Calculated properties

Electrons in SrZn(SeO4)2 (R-3) was studied in HSE06 + spin-orbit coupling, where its Seebeck coefficient at 600 K and a carrier concentration of 1e+18 cm⁻³ equals -481 μV/K, its Seebeck coefficient at 600 K and a carrier concentration of 1e+19 cm⁻³ equals -286 μV/K and its Seebeck coefficient at 600 K and a carrier concentration of 1e+20 cm⁻³ equals -116 μV/K. Within HSE06 + spin-orbit coupling, holes in YRhTe (#216) is found to have a Seebeck coefficient at 600 K and a carrier concentration of 1e+18 cm⁻³ of 471 μV/K, a Seebeck coefficient at 600 K and a carrier concentration of 1e+19 cm⁻³ of 279 μV/K and a Seebeck coefficient at 600 K and a carrier concentration of 1e+20 cm⁻³ of 124 μV/K. Holes in CoO$_{2}$H (#166) was studied in HSE06 + spin-orbit coupling, where its Seebeck coefficient at 600 K and a carrier concentration of 1e+18 cm⁻³ equals 813 μV/K, its Seebeck coefficient at 600 K and a carrier concentration of 1e+19 cm⁻³ equals 615 μV/K, its Seebeck coefficient at 600 K and a carrier concentration of 1e+20 cm⁻³ equals 416 μV/K and its Seebeck coefficient at 600 K and a carrier concentration of 1e+21 cm⁻³ equals 220 μV/K. Within HSE06 + spin-orbit coupling, electrons in YSiF$_{7}$ (#4) (remark: The electrons are so heavy that they may hop rather than move in bands, which the calculation assumes) is found to have a Seebeck coefficient at 600 K and a carrier concentration of 1e+18 cm⁻³ of -776 μV/K, a Seebeck coefficient at 600 K and a carrier concentration of 1e+19 cm⁻³ of -577 μV/K, a Seebeck coefficient at 600 K and a carrier concentration of 1e+20 cm⁻³ of -379 μV/K and a Seebeck coefficient at 600 K and a carrier concentration of 1e+21 cm⁻³ of -180 μV/K.